PET-MAD-S 1.6 (machine-learned potential) run on Hf2NbAu (P4/mmm) finished: cell volume V (Z = 1) = 78.06 Å³